Calculated properties

Calculations on Y2CoRhZn (space group Imm2) with r²SCAN yield an Y 4d contribution to N(EF) in states per eV per Y atom of 0.54, a Co 3d contribution to N(EF) in states per eV per Co atom of 0.52, a Rh 4d contribution to N(EF) in states per eV per Rh atom of 0.21 and a Zn 3d contribution to N(EF) in states per eV per Zn atom of 0.005.
Calculations on AlTaO4 (space group P21/c) with r²SCAN yield an electron effective mass m* of 0.83 m_0.
With r2SCAN+U, we obtain for LiVO2 (space group C2/m) a nearest-neighbour V–O distance of 2.01 Å and a nearest-neighbour Li–O distance of 2.12 Å.
Calculations on Mn2Ru3Al (space group Cmmm) with r²SCAN yield a cell volume per atom of 13.3 Å³/atom.
With r²SCAN, we obtain for CaSc4In5 (space group P4/mmm) a free-carrier plasma energy without interband screening of 3.14 eV, a minimum unscreened plasma energy over polarizations of 2.32 eV, a first (lowest) plasmon energy of 12.37 eV, a plasmonic FOM (−Re ε/Im ε) at 633 nm of 0.10, a solar absorptance αs (opaque) of 42 % and a light transmittance τv of a 10 nm layer of 23 %.
With HSE06 with spin–orbit coupling, we obtain for holes in Rb2AgAsS4 (space group P-1) a Seebeck coefficient at 600 K and a carrier concentration of 1e+18 cm⁻³ of 743 μV/K, a Seebeck coefficient at 600 K and a carrier concentration of 1e+19 cm⁻³ of 545 μV/K, a Seebeck coefficient at 600 K and a carrier concentration of 1e+20 cm⁻³ of 348 μV/K and a Seebeck coefficient at 600 K and a carrier concentration of 1e+21 cm⁻³ of 162 μV/K.
Calculations on Sr2Ag6InGa (space group C2/m) with r²SCAN yield a color coordinate L* of 87, a CIELAB a* of -2, a colour coordinate b* of 2 and a CIE 1976 a,b chroma of 3.
Calculations on monoclinic KClO3 with r²SCAN yield an EFG tensor eigenvalue Vzz for K of -1.00 ×10²¹ V/m², an EFG asymmetry (K) of 0.58, an abs(CQ) for K of 1.45 MHz, a highest K NQR frequency of 0.765 MHz, an EFG tensor eigenvalue Vzz for Cl of -28.1 ×10²¹ V/m² and an EFG asymmetry (Cl) of 0.01.
Calculations on MgPbCdO2ICl (space group Cm) with r²SCAN (remark: doubtful) yield a harmonic mean of the directional hole effective masses of 0.836 m_0.
Calculations on Zr3FeIr2ZnAl2 (space group Amm2) with r²SCAN yield a magnetic moment per atom of 0.00 Bohr magnetons per atom.
With r²SCAN, we obtain for BaScSe2F (space group P4/mmm) an EFG tensor eigenvalue Vzz for Ba of 0.94 ×10²¹ V/m², an EFG asymmetry (Ba) of 0.00, an abs(CQ) for Ba of 5.35 MHz, a highest Ba NQR frequency of 2.68 MHz, an EFG tensor eigenvalue Vzz for Sc of -1.88 ×10²¹ V/m² and an EFG asymmetry (Sc) of 0.00.
Calculations on Zn3Mo2O9 (space group P21/m) with r2SCAN+U yield a bulk modulus of 52 GPa.